| formula | symmetry | functional | split-off energy Δso [eV] | spin splitting ΔEVB [meV] | VB spin-splitting coefficient α [eV Å] | spin splitting of the conduction band [meV] | coefficient α of the linear-in-k spin splitting in the conduction band [eV Å] |
|---|---|---|---|---|---|---|---|
| CsRb2HTe | P4/mmm, No. 123 | r2SCAN + spin-orbit coupling | 0.68 | 0.00 | 0.00 | 0.00 | 0.00 |